Computed values

When Na2CaPuF8 in No. 119 is calculated with r2SCAN+U, the other spins edge below the valence band top is 1.24 eV and the other spins edge above the conduction band bottom is 1.00 eV.